First-principles data

[r2SCAN meta-GGA] Rb2CrH5 (P4/mmm), neutral Cr vacancy, 32-atom cell, from the pure elements (remark: not the ground state): formation energy = 1.48 eV
[r2SCAN meta-GGA] MgNi6ZnN2 (Fm-3m, no. 225): cell volume per atom = 10.6 Å3/atom
[r2SCAN meta-GGA] Zn2Ga2O5 (Cm, no. 8): ε_elec from r2SCAN = 3.41
[r2SCAN meta-GGA] Mg4NiAg3 (P4/mmm): shear modulus = 32.7 GPa, modulus of elasticity in tension = 85.7 GPa, Poisson coefficient = 0.31, D_calc = 5.88 g/cm3, incompressibility K = 75.9 GPa, elastic anisotropy (universal index) = 3.0
[r2SCAN meta-GGA] Zr2Ni6Rh (C2/m, no. 12), (100) face: work function = 4.04 eV
[HSEsol] HfSHBr, In substituting for Hf in a sheet, 1 in 9: calculated widest band gap in the vicinity of the Fermi level = 2.644 eV, maximum site-projected spin moment = 0.061 μ_B
[r2SCAN meta-GGA] Pd3Se (Cmcm, no. 63): width of the hyperbolic region = 0.00 eV, mean imaginary part of the interband dielectric function from 800 to 2500 nm = 39
[r2SCAN+rVV10] Sr2CaP2 (Cmc2_1, no. 36): lattice vibrational free energy at 50 K = 30 meV atom⁻¹, lattice vibrational free energy at 100 K = 26 meV atom⁻¹, lattice vibrational free energy at 200 K = 5 meV atom⁻¹, lattice vibrational free energy at 298 K = -26 meV atom⁻¹, lattice vibrational free energy at 600 K = -164 meV atom⁻¹, lattice vibrational free energy at 1000 K = -406 meV atom⁻¹
[r2SCAN+rVV10 with HSE06 band edges] AgMg2InSe4 (Cm, no. 8), V_{Ag} defect, defect formation energy minimized over growth conditions: midgap formation energy = 0.50 eV
[r2SCAN meta-GGA] Rh5GaSn2 (Pbam): DOS(EF) = 0.69 per eV per atom
[r2SCAN meta-GGA] Li4Sc3US8 (R-3m, no. 166): n(Sc 3d) per atom summed over filled states = 1.6, n(U 6d) per atom summed over filled states = 2.4, n(U 5f) per atom summed over filled states = 3.0, EF-referenced center of mass of the occupied U 5f partial DOS = -0.98 eV, n(S 3p) per atom summed over filled states = 4.9, EF-referenced center of mass of the occupied S 3p partial DOS = -4.09 eV
[r2SCAN meta-GGA] Ba3Ga2TiO8 (P-3m1): calculated smallest direct gap = 3.23 eV
[HSE06 hybrid DFT] Sr2Ca2AsBiO (I4mm), +1.5% biaxial strain in the (110) plane (remark: doubtful): extinction coefficient k at 589 nm = 0.210
[r2SCAN meta-GGA] HfPd2Zn (Fm-3m, no. 225): bulk modulus = 165 GPa
[r2SCAN+rVV10] copper monoxide (CuO) (P4_2/mmc, no. 131): E_f = -0.79 eV atom⁻¹ [measured: CuO (C2/c): formation enthalpy = -157 kJ/mol (298 K)]
[r2SCAN meta-GGA] Ca3Ni3Ga (Cmcm, no. 63): electric field gradient (EFG) Vzz at gallium nuclei = 9.43 ×10²¹ V/m², (Vxx − Vyy)/Vzz at the Ga site = 0.56, Ga quadrupolar coupling constant CQ (absolute value) = 39.0 MHz, highest NQR transition frequency for Ga = 20.5 MHz
[r2SCAN meta-GGA] MgGa2O3Se (P1): calculated bandgap energy = 2.65 eV
[DFT (PBEsol)] SrMgAuGa (R3m, no. 160): bulk modulus = 38 GPa
[r2SCAN meta-GGA] Ho2Al (Pnma, no. 62): bulk modulus = 59 GPa
[r2SCAN meta-GGA] InGa4AlP6 (C2, no. 5), Sn_{In} defect, 1/4 substitution (remark: doubtful): substitutional energy = 1.65 eV
[r2SCAN+rVV10] NaBiSeS (R3m, no. 160): shear modulus = 27.1 GPa, modulus of elasticity in tension = 67.4 GPa, Poisson coefficient = 0.24, D_calc = 5.72 g/cm3, incompressibility K = 42.9 GPa, elastic anisotropy (universal index) = 0.59
[r2SCAN+U+rVV10] C2H20CuLi2N6O22P6 (P-1, no. 2): magnetic moment per atom = 0.02 Bohr magnetons per atom
[r2SCAN+rVV10 shifted to the HSE06 gap] AgCuIn2Te4 (I-4, no. 82): no(589 nm) = 3.87, refractive index nc at 589 nm = 3.77
[r2SCAN meta-GGA] Sr3Pd2Au9 (Immm, no. 71): Fermi-level density of states g(EF) in the presence of SOC = 0.34 per eV per atom